[r2SCAN] BaAuO2 (C2/m), temperature: 300 K: median phonon mean free path for heat conduction = 13 nm, median group velocity of heat-carrying phonons = 1.7 km/s, median heat-carrier lifetime = 8.5 ps
[r2SCAN] LaZnSbO (P4/nmm), temperature: 600 K: median phonon mean free path for heat conduction = 6.1 nm, median group velocity of heat-carrying phonons = 2.1 km/s, median heat-carrier lifetime = 3.3 ps
[r2SCAN] eta-Mn3N2 (I4/mmm), at 300 K: median phonon mean free path for heat conduction = 24 nm, median group velocity of heat-carrying phonons = 3.0 km/s, median heat-carrier lifetime = 10 ps
[r2SCAN] NbNi3 (Pmmn), temperature: 300 K: median phonon mean free path for heat conduction = 14 nm, median group velocity of heat-carrying phonons = 2.5 km/s, median heat-carrier lifetime = 7.3 ps
[r2SCAN+U] Sr(VO)2(PO4)2 (Fdd2), temperature: 300 K: median phonon mean free path for heat conduction = 38 nm, median group velocity of heat-carrying phonons = 3.6 km/s, median heat-carrier lifetime = 8.5 ps
[r2SCAN+U] Sr2CoO2Cl2 (I4/mmm), temperature: 600 K: median phonon mean free path for heat conduction = 7.7 nm, median group velocity of heat-carrying phonons = 2.9 km/s, median heat-carrier lifetime = 2.8 ps
[r2SCAN+rVV10] BiTeSe (C2/m), temperature: 300 K: median phonon mean free path for heat conduction = 27 nm, median group velocity of heat-carrying phonons = 1.4 km/s, median heat-carrier lifetime = 18 ps
[r2SCAN] TeO3 (tellurium trioxide) (Pnma), temperature: 300 K: median phonon mean free path for heat conduction = 75 nm, median group velocity of heat-carrying phonons = 4.8 km/s, median heat-carrier lifetime = 15 ps